First-principles data

According to r2SCAN, zinc-blende MgSe in F-43m has a density of 3.27 g/cm^3, a ΔE vs. competing phases of 5 meV atom⁻¹ and a cohesion energy of 3.59 eV atom⁻¹. Measurements on MgSe (phase not stated) find a cohesive energy of 662 kJ/mol (heats of formation). Measurements on MgSe (rock salt, Fm-3m) find a density of 4.2 g/cm³.